Simulation summary

Q: What does r²SCAN give for a (10-10)-oriented surface of wurtzite gallium phosphide in P6₃mc, #186?
A: The surface energy is 0.8 J m⁻².
In the lab, GaP (F-43m) shows a surface energy of 1.5 J/m² (single crystal, (110) face, indentation bend fracture).

Q: What does r²SCAN give for AuCd2AlS4 in I-42m?
A: The softest optical mode frequency at q = 0 (negative if unstable) is -38.21 cm⁻¹.

Q: What does r2SCAN+rVV10 with HSE06 band edges give for Ni at the Bi position (Ni_Bi) in BaBi₂O₄ in C2/m, #12 (Wyckoff position 4i (0.43, 0, 0.74), at the chemical potential limit that most favours the defect)?
A: The energy of formation for net charge 0 with the electron chemical potential at the VBM is 1.53 eV, the energy of formation for net charge -1 with the electron chemical potential at the VBM is 3.55 eV and the energy of formation for net charge -2 with the electron chemical potential at the VBM is 7.48 eV.

Q: What does r2SCAN+U give for Rb₂Ni₃SbO₈ in P-1, #2 (remark: the magnetic order is undecided)?
A: The total magnetic moment per atom is 0.2 μB/atom.

Q: What does r2SCAN+rVV10 give for TaN(100) (Fm-3m) on top of Ba₂OTe(001) (P4/nmm)?
A: The shortest interatomic distance across the interface is 2.89 angstrom and the interface dipole is 0.858 eV.

Task: estimate the r²SCAN result for Cu₂P in Fm-3m, #225.
Answer: mean net atomic charge of Cu from Bader analysis 0.34 e and mean net atomic charge of P from Bader analysis -0.68 e

Task: estimate the r²SCAN result for Y₁₂Fe₆Bi in Im-3, #204.
Answer: V_zz(Y) -7.15 ×10²¹ V/m², yttrium electric field gradient (EFG) asymmetry parameter 0.58, V_zz(Fe) -4.56 ×10²¹ V/m², iron electric field gradient (EFG) asymmetry parameter 0.14 and V_zz(Bi) 0.00 ×10²¹ V/m²

Q: What does r2SCANh give for ZrTi₃O₈ in P2, #3?
A: The high-frequency relative permittivity is 5.65, the lowest optical phonon frequency at Γ is 123 cm⁻¹ and the maximum zone-center phonon frequency with LO-TO splitting is 856 cm⁻¹.

Task: estimate the r2SCAN+rVV10 result for C10H20O3S2 in P-1.
Answer: distance to the convex hull 162 meV per atom, energy of cohesion 4.20 eV per atom and mass per unit volume 1.40 g/cm3

Task: estimate the HSE06 result for HgMg₄Se₂Te₃ in R3m, #160.
Answer: m_e* 0.15 m_e

Q: What does r²SCAN give for Ta₄Nb₄Rh in I4/mmm, #139?
A: The interband part of Im ε(ω) at a photon energy of 0.5 eV is 126, the interband part of Im ε(ω) at a photon energy of 0.75 eV is 57, the interband part of Im ε(ω) at a photon energy of 1 eV is 45, the interband part of Im ε(ω) at a photon energy of 1.25 eV is 41, the interband part of Im ε(ω) at a photon energy of 1.5 eV is 38 and the interband part of Im ε(ω) at a photon energy of 2 eV is 25.

Task: estimate the r²SCAN result for orthorhombic perovskite lanthanum gallate (at 300 kelvin).
Answer: lattice thermal conductivity κ_L in the a direction 5.0 W/mK, b-direction phonon thermal conductivity k_ph 4.0 W/mK and LTC along the c-axis 5.4 W/mK

Task: estimate the r²SCAN result for Sc₂HfC₂ in R-3m, #166.
Answer: color coordinate L* 66, CIE 1976 a* coordinate 1, b* value -5 and colour coordinate C* (CIELAB) 5

Task: estimate the G0W0 from r2SCAN result for Mg₃Si₄(BF₄)₆F₁₆ in P-3, #147.
Answer: calculated minimum direct gap minus fundamental gap from G0W0, excluding exciton binding 0.02 eV

Q: What does HSE06 give for Ca5Bi3O in Cmcm?
A: The mass per unit volume is 5.52 g/cm3 and the energy relative to the most stable decomposition products is 124 meV per atom.

Task: estimate the SOGGA result for RbMoPO5Cl in P4/nmm.
Answer: total magnetic moment per atom 0.1 μB/atom

Q: What does LDA give for TiAsPS6 in R3?
A: The mean atomic volume is 21 Å³/atom.

Task: estimate the r²SCAN result for NiRhGaAl in Pmmm, #47.
Answer: DOS at the Fermi level 0.42 per eV per atom

Task: estimate the r2SCAN+rVV10 result for Rb₂CaEuSb₂ in P-4m2, #115 (remark: without LO-TO splitting).
Answer: highest phonon wavenumber at q = 0 (without LO–TO splitting) 174 cm⁻¹

Task: estimate the LDA result for an ultrathin sheet of InGa₂TeSe₂ (uniaxial strain of +1% in the sheet plane, transverse to the shortest primitive vector) (remark: doubtful).
Answer: E_vac − E_VBM 5.2 eV

Q: What does r²SCAN give for sodium aurate (NaAuO₂) in P2₁/c, #14?
A: The formation enthalpy is -0.9 eV per atom.

Task: estimate the HSE06 result for GaIrO₄ in P2₁/c, #14.
Answer: largest sphere-integrated Ir moment magnitude 0.75 Bohr magnetons and largest sphere-integrated O moment magnitude 0.15 Bohr magnetons

Q: What does r²SCAN give for Cu2B2SeS3 in C2?
A: The bulk modulus K is 116 GPa.

Task: estimate the r2SCAN+U result for CsGdFeO3 in P21/m.
Answer: electron effective mass along the b axis 1.6 m_e, effective electron mass at 15° to the a direction 2.1 m_e and electron effective mass in a direction tilted 15 degrees from the perpendicular to the ab plane 2.4 m_e

Task: estimate the MACE-MPA-0 (machine-learned potential) result for MgCd₅ZnTe₇ in R3m, #160.
Answer: mean atomic volume 35 Å³/atom

Task: estimate the r²SCAN result for double perovskite strontium aluminum niobate (uniaxial [111] strain of +3%).
Answer: softest optical mode frequency at q = 0 (negative if unstable) 31.44 cm⁻¹, mean electronic dielectric constant ε_∞ 4.242, orientationally averaged refractive index in the long-wavelength limit 2.060 and optical anisotropy Δn (n_e − n_o) 0.020

Q: What does r²SCAN give for Pt₂AuZn₃ in P4/mmm, #123 (at 3 GPa)?
A: The (V − V_0)/V_0 is -1.709 %.

Task: estimate the r2SCAN+rVV10 result for copper(I) sulfate (Cu₂SO₄) in Fddd, #70.
Answer: ratio of bulk modulus to shear modulus 2.94, longitudinal sound velocity v_L 4.88 km/s, shear wave velocity 2.36 km/s, average elastic wave velocity v_m 2.66 km/s, Debye temperature θ_D 344 K and minimum lattice thermal conductivity 1.0 W/mK

Q: What does r2SCAN+rVV10 give for Ba2CaIr in Immm?
A: The bulk modulus K is 16 GPa.

Task: estimate the r2SCAN+rVV10 result for Li(100) (Im-3m) on top of InTe(100) (Fm-3m).
Answer: ideal work of separation (W_sep) 1.24 J m⁻², shortest interatomic distance across the interface 2.70 angstrom and contact potential difference Φ(film) − Φ(substrate) -1.40 eV

Task: estimate the r²SCAN result for BiReO₄ in Cmcm, #63.
Answer: bulk modulus K 148 GPa

Q: What does r2SCAN+U give for HfVO₄ in P2/c, #13?
A: The formation enthalpy is -3.2 eV per atom.